Calculated properties

[HSE06] Zr2MnSe4 (No. 12) (remark: without scattering by electrons or spins, k-mesh untested; metallic, and in good metals electrons carry most of the heat; the lattice part leaves out scattering by electrons, so may be too high): lattice contribution to the a-axis thermal conductivity at 300 K (HSE06 + BTE) = 1.65 W/(m·K), lattice contribution to the thermal conductivity along b at 300 K (Boltzmann transport, HSE06 hybrid functional) = 2.58 W/(m·K), κL along c at 300 K (HSE06, phonon BTE) = 1.55 W/(m·K), orientation-averaged phonon thermal conductivity at 300 K excluding phonon-isotope scattering (BTE with the HSE06 hybrid functional) = 1.95 W/(m·K), κL along the highest-κL direction (BTE, HSE06, 300 K) = 2.58 W/(m·K)